Computed values

According to r2SCAN meta-GGA, orthorhombic Na$_5$KH$_4$F$_2$ (Cmmm) has an average nearest-neighbor distance around Na (CN = 6) of 2.442 Å.